Computed values

Q: What does DFT-PBEsol give for Sr2IrPtN2 (space group Pmmm)?
A: The unit cell volume is 109.2 Å³, the number of atoms in the cell is 6 and the volume per atom is 18.21 Å³.

Task: estimate the DFT (r2SCAN) result for RbFeO(SO4) (space group P2_1).
Answer: unit cell volume (Z = 2) 275.4 Å³ and volume per atom 17.21 Å³

Q: What does DFT-PBEsol give for YMn2B6 (space group Immm)?
A: The unit cell volume (Z = 2) is 157.5 Å³.

Q: What does DFT (r2SCAN) give for monocalcium ferrite (space group P2/m)?
A: The unit cell volume (7 atoms) is 84.56 Å³.

Q: What does MACE-MPA-0 (machine-learned potential) give for ZrTi2O6 (space group C222)?
A: The unit cell volume (Z = 2) is 396.2 Å³.

Q: What does DFT (r2SCAN) give for Sn2Ge5Si (space group Pmm2)?
A: The unit cell volume is 202.9 Å³, the number of formula units Z is 1 and the volume per atom is 25.36 Å³.

Task: estimate the B3LYP+SOC result for Ba4YLu3O10 (space group C2).
Answer: unit cell volume (Z = 2) 668.8 Å³ and volume per atom 18.58 Å³

Q: What does r2SCAN+rVV10 give for ZrCu5 (space group F-43m)?
A: The unit cell volume (Z = 4) is 314.2 Å³.

Task: estimate the DFT (LDA) result for Pd4NiCu3 (space group P4/mmm).
Answer: unit cell volume (8 atoms) 99.98 Å³ and volume per atom 12.50 Å³

Task: estimate the DFT-PBEsol result for CdZn2S2Se (space group P6_3mc).
Answer: unit cell volume (12 atoms) 264.2 Å³

Task: estimate the r2SCAN+rVV10 result for YCuNiS4 (space group Fmmm).
Answer: unit cell volume (Z = 8) 1037 Å³ and volume per atom 18.51 Å³

Q: What does r2SCAN+SOC give for Ti2BC (space group Amm2)?
A: The unit cell volume is 78.58 Å³, the number of formula units Z is 2 and the volume per atom is 9.823 Å³.

Task: estimate the PET-OMat-S (machine-learned potential) result for FePdNi3 (space group P-1).
Answer: unit cell volume 119.8 Å³ and number of formula units Z 2

Q: What does DFT-PBE give for Ni4Au2Si7 (space group C2/m)?
A: The unit cell volume (Z = 2) is 366.9 Å³ and the volume per atom is 14.11 Å³.

Q: What does r2SCAN+D3(BJ)-ATM give for Na3Ag2AuF6 (space group C2/m)?
A: The unit cell volume is 351.3 Å³ and the number of formula units Z is 2.

Task: estimate the DFT (r2SCAN) result for TlCrS2 (space group R3m).
Answer: unit cell volume (hexagonal axes) 248.8 Å³ and number of atoms in the cell 12